Simulation summary

r2SCAN+SOC predicts that CsNa2Au3Bi2 in R-3m has a conventional cell volume (hexagonal axes) of 737.0 Å³ and a number of formula units Z of 3.